Calculated properties

Q: What does r²SCAN+rVV10 give for ThBaTl2Se4 (P2/m)?
A: The electric field gradient V_zz at Ba is 6.59 ×10²¹ V/m², the Ba quadrupolar asymmetry parameter η_Q is 0.93, the Ba quadrupolar coupling magnitude is 37.6 MHz, the highest NQR transition frequency for Ba is 21.3 MHz, the electric field gradient V_zz at Th is -17.6 ×10²¹ V/m² and the Th quadrupolar asymmetry parameter η_Q is 0.99.

Q: What does r2SCAN give for Cu2AgTeS (P21/m)?
A: The electronic density of states at the Fermi level N(E_F) is 0.49 per eV per atom.

Task: estimate the HSE06 result for a molybdenum-for-tungsten substitution in WTi2C2 (R3m) (14.3% Mo doping).
Answer: density of states N(E) averaged over approximately E_F ± 0.4 eV 0.186 states/eV per atom

Q: What does r2SCAN give for Cr2AlNaO8 (C2/m)?
A: The hole effective mass along [010] is 1.2 mₑ, the m_h* at 19° from [10−1] is 2.0 mₑ and the m_h* at 7° from [101] is 24 mₑ.

Task: estimate the Boltzmann equation in r²SCAN result for Ta3NaO8 (Ibam).
Answer: fraction of the phonon thermal conductivity carried by interband tunneling at 300 K (r2SCAN BTE) 23.49 %, κ_L,max/κ_L,min (r2SCAN, 300 K) 1.66, lowest directional κ_L at 300 K (r2SCAN) 2.44 W/m·K, mean phonon Γ/ω (r2SCAN, 300 K) 3.6 % and Tr(κ_L)/3 at 300 K from DFT (r2SCAN) and the Boltzmann transport equation 3.16 W/m·K

Task: estimate the r²SCAN+U result for HfMnCa2O6 (P21/c).
Answer: compression modulus 184 GPa

Q: What does HSE06 with spin–orbit coupling give for holes in PtS2 (R-3m)?
A: The thermopower S with 1e+18 carriers/cm³ at 300 K is 692 μV K⁻¹, the thermopower S with 1e+19 carriers/cm³ at 300 K is 493 μV K⁻¹, the thermopower S with 1e+20 carriers/cm³ at 300 K is 295 μV K⁻¹ and the thermopower S with 1e+21 carriers/cm³ at 300 K is 104 μV K⁻¹.

Q: What does WC give for Rh6LuY2Ca3 (Cmmm)?
A: The density of states N(E) averaged over approximately E_F ± 0.4 eV is 0.408 states/eV per atom.